Mo5WH6 [P-62m] / r2SCAN+SOC / conventional cell volume 104.6 Å³ / number of formula units Z 1
O6 Pb1 Sr2 Ti1 [No. 38] / MS2 / volume of the conventional unit cell (20 atoms) 278.9 Å³ / volume per atom 13.94 Å³
Ag2 Au1 [No. 71] / DFT (r2SCAN) / cell volume V (6 atoms) 104.1 Å³
Co4 Ge13 Sm3 [No. 223] / DFT (r2SCAN) / cell volume (Z = 2) 678.8 Å³
F7 Hf1 Sm1 [No. 4] / DFT (r2SCAN) / unit-cell volume 289.1 Å³ / number of formula units Z 2
Sr2Mg2SiSn [P21/m] / PET-OMAD-S (machine-learned potential) / volume of the conventional unit cell 326.4 Å³ / number of atoms in the cell 12 / volume per atom 27.20 Å³
Cu [No. 227] / DFT-PBEsol / unit-cell volume 289.1 Å³ / number of atoms in the cell 24 / volume per atom 12.05 Å³
MgSi7As2 [I-4m2] / r2SCAN+rVV10 / unit cell volume (Z = 2) 425.8 Å³
N4 Ti1 Zr3 [No. 139] / DFT (r2SCAN) / conventional cell volume 369.0 Å³ / number of formula units Z 4 / volume per atom 11.53 Å³
Co1 Ge4 Ir2 Pd1 [No. 6] / DFT-PBEsol / unit cell volume 118.9 Å³ / number of formula units Z 1
SeO4 [C2/c] / PET-OMat-S+D3(BJ) (machine-learned potential) (remark: not the ground state) / volume of the unit cell 320.8 Å³ / number of formula units Z 4 / volume per atom 16.04 Å³
Mo1 Nb2 S8 Ti1 [No. 6] / GFN1-xTB (tight binding) / unit-cell volume 199.9 Å³ / number of atoms in the cell 12
Ba1 O12 Ru2 Sr1 Te2 [No. 5] / HISS / unit cell volume (36 atoms) 523.4 Å³ / volume per atom 14.54 Å³
PaPS [I4/mmm] / DFT (r2SCAN) / cell volume (12 atoms) 233.3 Å³
Co1 Cu1 [No. 25] / MACE-MPA-0 (machine-learned potential) / conventional cell volume 68.60 Å³ / number of atoms in the cell 6 / volume per atom 11.43 Å³
Au2SnS2Se [Cmc21] / DFT (r2SCAN) / conventional cell volume 654.9 Å³ / number of atoms in the cell 24
L12 FePd3 [Pm-3m] / DFT (r2SCAN) / unit-cell volume (4 atoms) 57.52 Å³
Au1 Pd1 Ti4 [No. 65] / DFT (r2SCAN) / cell volume 197.8 Å³ / number of formula units Z 2
Li9 N1 Te3 [No. 221] / DFT (r2SCAN) / unit-cell volume 224.0 Å³ / number of atoms in the cell 13 / volume per atom 17.23 Å³
orthorhombic TiPd martensite / revTPSS / unit cell volume 60.80 Å³ / number of atoms in the cell 4
simple cubic Ge [No. 221] / DFT-PBEsol / unit cell volume 18.96 Å³ / number of atoms in the cell 1
ferroelectric LiTaO₃ / RPBE / volume of the conventional unit cell (hexagonal axes, Z = 6) 335.1 Å³
TiGe3O8 [C222] / DFT (LDA) / volume of the unit cell (24 atoms) 250.8 Å³
Cd4 S2 Se1 Te1 [No. 160] / vdW-DF3-opt2 / unit cell volume (hexagonal axes, 24 atoms) 687.2 Å³
Ag1 Hg1 Rb1 Se2 [No. 119] / PET-MAD-S 1.6 (machine-learned potential) / unit cell volume (Z = 2) 278.5 Å³ / volume per atom 27.85 Å³
Ba1 Mg7 O32 Zn24 [No. 1] / r2SCANh / conventional cell volume 768.0 Å³ / number of atoms in the cell 64
Al1 Ga9 Sc2 [No. 123] / DFT (r2SCAN) / unit cell volume 204.6 Å³ / number of formula units Z 1
Be1 Te2 Zn1 [No. 8] / DFT (r2SCAN) / cell volume V 203.4 Å³ / number of atoms in the cell 8
Ge1 Mg2 Pt9 [No. 123] / DFT (r2SCAN) / conventional cell volume 181.8 Å³ / number of atoms in the cell 12
Cl2 O1 Th1 [No. 11] / r2SCAN+rVV10 / unit-cell volume 171.0 Å³ / number of atoms in the cell 8
Cd1 Cu2 O4 Sn1 [No. 164] / DFT-PBEsol / conventional cell volume (8 atoms) 115.1 Å³ / volume per atom 14.38 Å³
Nb5 Si4 W1 [No. 123] / DFT (r2SCAN) / cell volume (Z = 1) 158.2 Å³